Compound  Symmetry  Theory  R2SCAN gap without the coupling [eV]
C13H15N3S  Cc  r2SCAN  2.84